Calculated properties

| compound | space group | system | theory | remark | result |
|---|---|---|---|---|---|
| triclinic C28H24HgN2O2S2 | P-1 | - | r2SCAN+rVV10 | - | C 2p orbital occupancy per atom 2.8; centre of gravity of the occupied C 2p states with respect to the top of the valence band -4.88 eV; O 2p orbital occupancy per atom 4.7; centre of gravity of the occupied O 2p states with respect to the top of the valence band -3.47 eV; S 3p orbital occupancy per atom 4.4; centre of gravity of the occupied S 3p states with respect to the top of the valence band -2.03 eV |
| tetragonal Ca2Co6P5(001) surface | I4/mmm | top layer P, then 2 Co and P | r²SCAN | - | WF 5.01 eV |
| triclinic C10H5Cl2NO2 | P-1 | - | r2SCAN+rVV10 | - | distance to the convex hull 262 meV per atom; cohesive energy 5.32 eV atom⁻¹; crystal density 1.82 g/cm³ |
| Y3Si2O8Cl | Pnma | - | r²SCAN | - | density of states effective mass for electrons 1.4 m0; electron effective density of states (Nc) at 300 K 4.3e+19 cm⁻³; energy separation to the next conduction band 0.00 eV; hole effective mass mh* 3.1 m0; density of states effective mass of holes 5.5 m0; effective DOS Nv (T = 300 K) 3.2e+20 cm⁻³ |
| cubic FeNbF6 | Fm-3m | -1% biaxial strain in the (001) plane | r²SCAN | - | theoretical band-gap energy 0.00 eV |
| AgSnGaF6 | P3 | - | PBEsol | - | theoretical Eg^dir 3.632 eV |
| a-O0.6667Hf0.1667Si0.1667 | - | Ce_Si defect, mean over sites, Fermi level at the valence band's top, against fcc Ce and Si | r²SCAN | the same calculation in HSE06 failed its lab check; a learned potential made the glass | E_form for charge state +1 -0.31 eV; E_form for charge state 0 -0.32 eV; E_form for charge state -1 2.63 eV |
| orthorhombic lanthanum titanium trioxide | Pnma | - | PBEsol+U | - | ν of the strongest IR band 341 cm^-1; IIR of the strongest band 692 km/mol; summed IR intensity ΣI_IR 5214 km/mol; highest polar longitudinal optical phonon frequency 656 cm^-1 |
| monoclinic Sr2GeO2Te2 | C2/m | at 1.5 GPa | r²SCAN | - | volume 22.6 Å3/atom |
| Sr2PuO5 | C2/c | - | HSE06 | - | theoretical band-gap energy 2.78 eV |
| cubic YScIrAg | F-43m | - | r²SCAN | - | volume 19.8 Å3/atom |
| trigonal BaEu2I6 | P-31m | - | r2SCAN+rVV10 | - | distance to the convex hull 57 meV per atom; cohesive energy 3.63 eV atom⁻¹; crystal density 4.68 g/cm³; DFT+SOC formation energy -1.858 eV atom⁻¹ |
| a-Si49Te51 | - | - | r2SCAN+rVV10 | a learned potential made the glass; its conductivities tend to be high | k_min(300 K) in the Cahill-Pohl model 0.33 W/(m·K); Cahill-Pohl lower limit to the thermal conductivity at high T 0.33 W/(m·K); longitudinal elastic wave speed 2.85 km/s; transverse sound velocity 1.61 km/s |
| orthorhombic gadolinium manganite | - | - | B3LYP | - | net magnetization 0.60 μ_B/atom |
| monoclinic Ba2VO(PO4)2 | C2/c | Ba 3d5/2 core level | HSE06 | - | EB referred to the valence-band maximum (VBM) 774.35 eV |
| Rb4BrClF2 | Imma | - | r2SCAN+rVV10 | - | conduction-band effective mass along b 0.43 m0; electron effective mass along [001] 0.44 m0; electron mass parallel to the a-axis 0.44 m0 |
| rhombohedral silicon phosphide (SiP) | R-3m | p-type carriers | r2SCAN+SOC | The undoped crystal's own electrons and holes change the coefficient by 10 μV/K or more up to 10¹⁸ per cm³ at 600 K and up to 10¹⁹ at 900 K, and the second set's often at heavier doping and lower temperature too. Those values hang on the gap, and on giving electrons and holes the same relaxation time. r2SCAN usually makes a gap too narrow. HSE06 gives these bands a gap of 1.09 eV | S at carrier concentration 1e+18 cm⁻³ and T = 300 K 449 μV K⁻¹; S at carrier concentration 1e+19 cm⁻³ and T = 300 K 253 μV K⁻¹; S at carrier concentration 1e+20 cm⁻³ and T = 300 K 86 μV K⁻¹ |
| trigonal ordered Rb1.5Na0.5AgH3 | P-3m1 | - | r²SCAN | - | average QTAIM charge of Rb 0.79 e; average QTAIM charge of Na 0.85 e; average QTAIM charge of Ag -0.03 e; average QTAIM charge of H -0.53 e |
| orthorhombic Ba2Ag3Zn | Fmmm | - | r²SCAN | - | mean Ba Bader volume 29.4 Å^3; mean Ag Bader volume 30.8 Å^3; mean Zn Bader volume 25.4 Å^3 |
| monoclinic GaTe | C2/m | - | r2SCAN and r2SCAN+rVV10 | - | highest polar longitudinal optical phonon frequency 277 cm^-1 |
| tetragonal Ca4ScIn5 | P4/mmm | - | r²SCAN | - | reflectivity at 450 nm 55 %; reflectivity at 550 nm 58 %; reflectivity at 633 nm 60 %; reflectivity at 650 nm 59 % |
| monoclinic KNaPo5 | Cm | - | r2SCAN+rVV10 | - | electronic density of states at the Fermi level N(EF) 0.11 per eV per atom |
| orthorhombic ZrPdSi | Pnma | - | r²SCAN | - | incompressibility 172 GPa |
| hexagonal HfNiC | P-62m | - | r²SCAN | - | Hf-site Vzz 4.71 ×10²¹ V/m²; Hf-site field-gradient asymmetry parameter 0.02; absolute value of eQV_zz/h at the hafnium nucleus 384 MHz; highest Hf NQR frequency 82.3 MHz; Ni-site Vzz 2.27 ×10²¹ V/m²; Ni-site field-gradient asymmetry parameter 1 |